crystal; symmetry; theory; result
TiPtAg; #107; HSE06; "unit cell volume (6 atoms) 96.60 Å³; volume per atom 16.10 Å³"
TiCoSi; P-62m; r2SCAN; "cell volume V 114.4 Å³; number of atoms in the cell 9"